Calculated properties

When monoclinic InGaBr4 (P2/c, monoclinic) is calculated with HSE06, the calculated bandgap energy is 3.54 eV.
When tetragonal CaPbTe2 (I41/amd, tetragonal) is calculated with HSE06, the calculated bandgap energy is 1.90 eV.
When trigonal Sn2As2STe4 (P-3m1, trigonal) is calculated with HSE06, the calculated bandgap energy is 0.49 eV.
When orthorhombic Cr2TiO5 (Cmcm, orthorhombic) is calculated with r2SCAN+U, the calculated bandgap energy is 1.84 eV.
When Cu3Al3SiSe8 (P-4) is calculated with RS-DDH, the calculated bandgap energy is 2.60 eV.
When Na5CeO5 (C2/m) is calculated with HSE06, the calculated bandgap energy is 0.41 eV.
When orthorhombic Mg2Cd3S3Se2 (Imm2, orthorhombic) (uniaxial [001] strain of -0.5%) is calculated with PBEsol0, the calculated bandgap energy is 2.91 eV.
We ran HSE06 on Cd2Al3InO8 (R-3m) and found that its calculated bandgap energy is 3.58 eV.